{"formula": "TaFe2Al", "sg": "No. 123", "xc": "r²SCAN", "unit cell volume [Å³]": 51.18, "number of atoms in the cell": 4, "volume per atom [Å³]": 12.80}
{"formula": "Y2O2(CN2)", "sg": "P63/mmc", "xc": "r²SCAN", "unit cell volume (Z = 2) [Å³]": 194.7, "volume per atom [Å³]": 13.91}
{"formula": "TiVW2", "sg": "No. 216", "xc": "GGA-PBEsol", "conventional cell volume (Z = 4) [Å³]": 239.7}
{"formula": "fcc Pd", "xc": "GGA-PBE", "volume of the conventional unit cell (4 atoms) [Å³]": 61.32, "volume per atom [Å³]": 15.33}
{"formula": "Bi4As2S3", "sg": "No. 62", "xc": "r²SCAN+rVV10", "unit cell volume (Z = 4) [Å³]": 951.8, "volume per atom [Å³]": 26.44}
{"formula": "Co2Al5", "sg": "No. 12", "xc": "PET-OMAD-S (machine-learned potential)", "unit-cell volume [Å³]": 188.0, "number of formula units Z": 2}
{"formula": "Mg3Cd4", "sg": "C2/m", "xc": "LDA", "unit cell volume [Å³]": 280.9, "number of atoms in the cell": 14}
{"formula": "Cr2Rh", "sg": "No. 227", "xc": "rev-vdW-DF2", "unit cell volume [Å³]": 290.2, "number of formula units Z": 8}
{"formula": "Pd6In2P", "sg": "P-62m", "xc": "r²SCAN", "unit cell volume [Å³]": 144.0, "number of formula units Z": 1, "volume per atom [Å³]": 16.00}
{"formula": "Ti2CoRuGe2", "sg": "No. 26", "xc": "HSE", "conventional cell volume [Å³]": 171.1, "number of atoms in the cell": 12, "volume per atom [Å³]": 14.26}
{"formula": "zinc-blende SiGe", "sg": "No. 216", "xc": "GFN1-xTB (tight binding)", "volume of the conventional unit cell [Å³]": 185.1, "number of formula units Z": 4}
{"formula": "Cs2Au2Cd3", "sg": "C2/m", "xc": "r²SCAN", "unit-cell volume [Å³]": 454.4, "number of atoms in the cell": 14}
{"formula": "full-Heusler CrRu2Si", "xc": "GGA-PBE", "remark": "not the ground state", "unit cell volume [Å³]": 206.5, "number of atoms in the cell": 16}
{"formula": "EuMg2Bi2", "sg": "No. 164", "xc": "r²SCAN+rVV10", "unit cell volume (5 atoms) [Å³]": 153.9}
{"formula": "InGaAl4N2As4", "sg": "No. 12", "xc": "PET-OMat-S (machine-learned potential)", "volume of the conventional unit cell [Å³]": 378.5, "number of formula units Z": 2}
{"formula": "K2PtAs2", "sg": "Cmcm", "xc": "r²SCAN", "cell volume (20 atoms) [Å³]": 562.8, "volume per atom [Å³]": 28.14}
{"formula": "AgSnTeSe", "sg": "R3m", "xc": "GGA-PBE", "unit cell volume (hexagonal axes, Z = 3) [Å³]": 310.5, "volume per atom [Å³]": 25.87}
{"formula": "Pb16CrZr15O48", "sg": "P1", "xc": "r²SCAN", "volume of the conventional unit cell [Å³]": 1150, "number of atoms in the cell": 80}
{"formula": "AgPd(SeO4)2", "sg": "P-1", "xc": "r²SCAN", "cell volume V (Z = 1) [Å³]": 164.9}
{"formula": "Ta3VMn4Co8", "sg": "Pm-3m", "xc": "CHGNet 0.3.0 (machine-learned potential)", "cell volume [Å³]": 202.5, "number of formula units Z": 1, "volume per atom [Å³]": 12.66}
{"formula": "RePt5", "sg": "No. 189", "xc": "GGA-PBEsol", "unit cell volume [Å³]": 89.50, "number of formula units Z": 1}
{"formula": "Sr2Sc2CoO6", "sg": "Cmce", "xc": "PBE+U", "volume of the unit cell [Å³]": 646.8, "number of atoms in the cell": 44}
{"formula": "L12 Pt3Sn", "sg": "No. 221", "xc": "LAK", "volume of the unit cell (Z = 1) [Å³]": 68.16, "volume per atom [Å³]": 17.04}
{"formula": "Na3BiSe3", "sg": "P213", "xc": "r²SCAN+rVV10", "cell volume V (Z = 4) [Å³]": 700.8}